Calculated properties

According to r2SCAN, orthorhombic GaCoNb₄ in Cmmm has a density of 8.57 g/cm3, a ΔE vs. competing phases of 30 meV atom⁻¹, an atomisation energy per atom of 5.75 eV/atom and a density of states at the Fermi energy of 0.75 per eV per atom.
According to r2SCAN, tetragonal TlSb₄F₁₃ in I4̄ has a B_0 of 22 GPa.
At the HSEsol level, orthorhombic Cu₂KS₃ in Cmcm shows a density of 3.56 g/cm3 and a ΔE vs. competing phases of 51 meV atom⁻¹.
At the r2SCAN level, triclinic TaCuO₃F in P1̄ (at a temperature of 600 K) shows a Λ_median of heat-carrying phonons of 17 nm, a thermal-conductivity-weighted median phonon group velocity of 2.7 km/s and a median relaxation time τ of the heat carriers of 5.4 ps.
At the r2SCAN level, cubic PtPS in P2₁3 shows a bare intraband plasma frequency ħω_p of 2.66 eV, a lowest plasmon excitation energy of 21.21 eV, a solar energy absorption of an opaque layer of 52 %, a light transmittance τ_v of a 10 nm layer of 57 % and an absorptive part ε_2 of the interband dielectric function averaged from 800 to 2500 nm of 28.
At the r2SCAN+rVV10 level, LiTaF6 in R-3 shows a B_0 of 22 GPa.
According to r2SCAN+rVV10, Ba3IrZn in P21/m has a DOS at the Fermi level of 0.70 per eV per atom.
At the r2SCAN+rVV10 level, monoclinic NbAs₂(201̄) on an InSe(0001) [P6₃/mmc] substrate shows a minimum interfacial distance of 3.16 Å and an interface dipole (ID) of 0.196 eV.
According to rVV10, Sn substituting for Ga (site 1 of 2) in Ga2PbBr6 in R3 (1 in 8) has a total spin moment per cell of 1 μB and a maximum site-projected spin moment of 0.205 μB.
At the r2SCAN+rVV10 level, rhombohedral C₈H₂₄As₆BiN₂RbS₁₂ in R3̄ shows a F_vib(50 K) of 177 meV atom⁻¹, a F_vib(100 K) of 175 meV atom⁻¹, a F_vib(200 K) of 164 meV atom⁻¹, a F_vib(298 K) of 148 meV atom⁻¹, a F_vib(600 K) of 74 meV atom⁻¹ and a F_vib(1000 K) of -66 meV atom⁻¹.
At the r2SCAN level, orthorhombic Mg₄ScY in Immm shows a magnetic moment per atom of 0.00 μ_B/atom.
At the r2SCAN level, cubic PbGeO₃ in Pm3̄m shows an elastic tensor component C11 of 301 GPa, an elastic tensor component C12 of 139 GPa and an elastic tensor component C44 of 157 GPa.